Calculated properties

formula & symmetry & theory & remark & magnetic moment [μB per formula unit] \\
\hline
Hf1 Se1 Ta1 & P4/nmm & rev-vdW-DF2 & - & 0.00 \\
O8 S2 Sc1 Tl1 & P$\bar{3}$m1 & r²SCAN+rVV10 & - & 0.00 \\
Ir1 Re1 & Pmma & r2SCAN & - & 0.00 \\
Co1 Ir1 Ta4 & I422 & r2SCAN & - & 0.00 \\
beta-Ba$_2$TiO$_4$ & - & r2SCAN & - & 0.00 \\
Al20 La1 V2 & Fd$\bar{3}$m & rVV10 & - & 0.00 \\
TiTaRe2 & Fm-3m & r2SCAN & - & 0.00 \\
Cd1 Cs2 Se4 Ti1 & Imm2 & r2SCAN & - & 0.00 \\
wolframite InTaO$_4$ & - & r²SCANh & - & 0.00 \\
CoAg & P-6m2 & RPBE & another spin order may be lower & 1.84 \\
Ba2AuP & Pmc21 & r²SCAN+rVV10 & - & 0.00 \\
Br8 Th1 Ti1 & I$\bar{4}$ & r²SCAN+rVV10 & - & 0.00 \\
Th3P4-type La$_3$S$_4$ & - & r2SCAN & - & 0.00 \\
Ge4 K4 Pt1 Sn5 & I4mm & r²SCAN+rVV10 & - & 0.00 \\
Cr1 F6 K2 Mg1 & I4/mmm & PBE0 & - & 4.0 \\
Sn1 Te2 Tl1 & P$\bar{3}$m1 & r²SCAN+rVV10 & - & 0.00 \\
Ca2 Mo1 O6 Ta1 & P2$_1$/c & r2SCAN & - & 0.00 \\
KF & Fm-3m & r²SCAN0 & - & 0.00 \\
Fe1 K1 O7 P2 & P2$_1$/c & r²SCAN+U & - & 0.00 \\
EuNi2As2 & I4/mmm & r2SCAN & - & 0.00 \\
Mn1 Nb1 O4 & P2/c & r²SCAN+U & - & 0.00 \\
Ti3Cu4 & I4/mmm & r2SCAN & the magnetic order is undecided & 0.46 \\
Cl6 H1 Os1 & C2/m & LDA & - & 0.00 \\
H1 Li1 O1 & P4/nmm & rev-vdW-DF2 & - & 0.00 \\
Ag1 Fe1 O7 P2 & P2$_1$/c & r²SCAN+U & - & 0.00 \\
Ca3 Cu12 Mg1 O48 Sn16 & Fmm2 & HSE06 & the magnetic order is undecided & 12.0 \\
O7 Re1 V1 Zn1 & P$\bar{3}$ & r²SCAN+rVV10 & - & 0.00 \\
Ba1 Mn1 O6 Os1 & P312 & PBEsol+U & another spin order may be lower & 5.00 \\
Au1 Gd3 In3 Pt2 & P$\bar{6}$2m & PBEsol+U & another spin order may be lower & 21.67 \\
S2 Th1 Y1 & R$\bar{3}$m & r2SCAN & - & 0.00 \\
ZnC$_4$H$_2$O$_4$·2H$_2$O & P2$_1$/c & r²SCAN+rVV10 & - & 0.00 \\
As3 Ga4 Sb1 & P$\bar{4}$3m & r²SCAN+rVV10 & - & 0.00 \\